Computed values

| Compound | System | Functional | Cleaving energy [J/m^2] |
|---|---|---|---|
| orthorhombic SiP | nanosheet, 1 layer | PBE+D3(BJ) | 0.36 |